formula & symmetry & functional & result \\
\hline
Na3N & Pm-3m & DFT-r2SCAN & unit cell volume (4 atoms) 104.4 Å³ \\
Eu1 Li1 Sb1 & No. 62 & r2SCAN+rVV10 & cell volume 307.0 Å³; number of formula units Z 4 \\
Mg1 S1 Se3 Zn3 & No. 156 & DFT-PBEsol & unit cell volume 179.4 Å³; number of formula units Z 1; volume per atom 22.43 Å³ \\
S3 Sn1 Sr1 & No. 63 & DFT-PBEsol & cell volume V 448.7 Å³; number of formula units Z 4 \\
As2 La4 P1 Sb1 & No. 65 & DFT-r2SCAN & cell volume 489.2 Å³; number of atoms in the cell 16; volume per atom 30.57 Å³ \\
Al1 Bi1 Ga1 P1 & No. 25 & r2SCAN+SOC & unit cell volume (Z = 1) 102.7 Å³ \\
Fe4 Ga1 Ge1 Ir2 & No. 115 & DFT-HSE06 & volume of the unit cell (8 atoms) 107.3 Å³; volume per atom 13.41 Å³ \\
Nb4 Ta5 & No. 139 & DFT-PBEsol & unit cell volume (18 atoms) 316.4 Å³; volume per atom 17.58 Å³ \\
In4 Pd3 Pt1 & No. 6 & DFT-r2SCAN & unit cell volume 146.1 Å³; number of formula units Z 1 \\
As1 Cu2 Li1 Se4 & No. 82 & DFT-r2SCAN & unit cell volume (16 atoms) 350.6 Å³ \\
K2 O4 P1 Tl1 & No. 44 & DFT-PBEsol & cell volume (Z = 2) 274.1 Å³ \\
Al1 Ga1 N2 & No. 156 & AM05 & unit cell volume (8 atoms) 87.71 Å³ \\
Li3 Mg4 Pt2 Sr1 & No. 166 & DFT-r2SCAN & unit-cell volume (hexagonal axes) 588.9 Å³; number of atoms in the cell 30; volume per atom 19.63 Å³ \\
F23 Mn8 Rb7 & No. 38 & r2SCAN+U & volume of the unit cell (Z = 2) 1212 Å³ \\
NiPdTeO6 & P42nm & r2SCAN+U & conventional cell volume 193.1 Å³; number of atoms in the cell 18 \\
Cl6 Fe1 Mn1 Rh1 & No. 34 & r2SCAN+rVV10 & unit cell volume 372.4 Å³; number of formula units Z 2 \\
Ag2 Cd1 S3 Si1 Te1 & No. 8 & B3LYP & volume of the conventional unit cell 414.9 Å³; number of atoms in the cell 16 \\
Ga2 S4 Zn1 & No. 227 & DFT-PBEsol & unit cell volume 1027 Å³; number of formula units Z 8 \\
Cd2 Hg3 Te5 & No. 160 & DFT-PBEsol & volume of the conventional unit cell (hexagonal axes) 1034 Å³; number of formula units Z 3 \\
Ge2 Hf3 Ni4 Si2 & No. 71 & PET-OMat-S (machine-learned potential) & cell volume (22 atoms) 318.6 Å³ \\
bcc W & - & DFT-PBE & unit cell volume 32.26 Å³; number of atoms in the cell 2 \\
Cu1 Mo1 Ti2 & No. 123 & DFT-r2SCAN & unit cell volume (4 atoms) 60.52 Å³; volume per atom 15.13 Å³ \\
RuSe2 & P-3m1 & PBE+D3(BJ) & unit cell volume 56.46 Å³; number of formula units Z 1; volume per atom 18.82 Å³ \\
Fe15 Pt40 Zr1 & No. 1 & DFT-r2SCAN & volume of the unit cell 828.8 Å³; number of formula units Z 1 \\
TaW & Cmm2 & PET-OMat-S (machine-learned potential) & unit cell volume 205.2 Å³; number of formula units Z 6; volume per atom 17.10 Å³ \\
SrCd4S5 & R-3m & PET-OMAD-S (machine-learned potential) & volume of the unit cell (hexagonal axes, 30 atoms) 628.3 Å³ \\
Cs2 H6 In1 Y1 & No. 225 & DFT-r2SCAN & conventional cell volume (40 atoms) 857.6 Å³; volume per atom 21.44 Å³ \\
Be1 Cd5 Te6 & No. 156 & DFT-PBEsol & unit cell volume (Z = 1) 387.1 Å³ \\
Al1 As1 B1 N1 & No. 38 & r2SCAN+rVV10 & unit cell volume (8 atoms) 129.2 Å³; volume per atom 16.15 Å³ \\
KGeSb & P63mc & DFT-r2SCAN & unit-cell volume 192.8 Å³; number of formula units Z 2 \\
B1 NbC & - & AM05 & conventional cell volume (Z = 4) 87.68 Å³ \\
CaAl2Si2-type BaCd$_{2}$As$_{2}$ & No. 164 & DFT-r2SCAN & unit cell volume (Z = 1) 138.4 Å³; volume per atom 27.67 Å³ \\